First-principles data

When NiZrH₃ (Cmcm) is calculated with r2SCAN, the average Bader volume of Zr is 12.4 Å3, the average Bader volume of Ni is 12.2 Å3 and the average Bader volume of H is 4.9 Å3.
We ran r2SCAN on PtRh₄Y₅ (P4/mmm) and found that its lightness in the CIE L*a*b* color space is 74, its a* (CIELAB colour) is 5, its CIE 1976 b* coordinate is 14 and its C*ab is 15.
We ran r2SCAN on a neutral Si vacancy in Pt2Si (I4/mmm) (Si-rich) and found that its formation energy of the unrelaxed defect is 2.49 eV and its net magnetic moment change Δμ is 0.0 μB.
We ran r2SCAN on Hf₂Si (P6̄2m) and found that its volume per atom is 18.9 Å^3/atom.
When As₂S₂Se (R3m) (+1% (0001) biaxial strain) is calculated with PBEsol+D3, the calculated minimum direct energy gap is 0.710 eV.
We ran r2SCAN on Ga₄Au₃IrY₂ (P4̄m2) and found that its N(EF) including spin-orbit coupling is 0.42 per eV per atom.
When Ac2Pu2O7 (Fd-3m) is calculated with r2SCAN, the volume per atom is 16.6 Å^3/atom.
When AlCr2Se4 (Fd-3m) is calculated with r2SCAN, the density of states at the Fermi energy is 0.35 per eV per atom.
When Rh₃MnS₄ (P4̄3m) is calculated with r2SCAN, the principal component of the electric field gradient at the sulfur site is -6.68 ×10²¹ V/m², the EFG asymmetry parameter η at the S site is 0.09, the unsigned quadrupole coupling constant (QCC) of S is 11.2 MHz and the highest pure quadrupole resonance frequency of sulfur is 5.61 MHz.
We ran r2SCAN on Sr2MgTeO6 (C2/m) and found that its calculated direct gap Eg,dir with spin-orbit coupling included is 3.54 eV.
We ran HSE06 + spin-orbit coupling on a Ge/Ge₀.₈₇₅Sn₀.₁₂₅ heterostructure, pseudomorphic on Ge(001) and found that its calculated bandgap of Ge is 0.716 eV.
We ran r2SCAN on Pt₂SrO₄ (P1̄) and found that its stiffness coefficient c44 is 53.9 GPa, its stiffness coefficient c55 is 54.2 GPa, its stiffness coefficient c66 is 63.4 GPa, its stiffness coefficient c14 is 15.4 GPa, its stiffness coefficient c15 is -11.1 GPa and its stiffness coefficient c16 is 20.6 GPa.
When GaPbRbTe₃ (Cmcm) is calculated with r2SCAN+rVV10, the formation energy per atom is -0.70 eV atom⁻¹.
We ran r2SCAN on Sn₄Cu₃CaO₁₂ (Im3̄) and found that its magnitude of the Cu spin magnetic moment with spin-orbit coupling is 0.67 μB and its net spin magnetic moment including spin–orbit interaction is 2.99 μB per formula unit.
When U₄Li₃KS₁₂ (Im3̄) is calculated with r2SCAN, the calculated smallest direct gap is 1.24 eV and the calculated SOC-corrected band gap is 0.88 eV.
We ran r2SCAN on the Mn₂MgSe₃ (0 1 0) surface (Immm) (Mn2MgSe3 termination above Mn2MgSe3) and found that its average surface stress (fxx + fyy)/2 (positive in tension) is 1.5 N/m.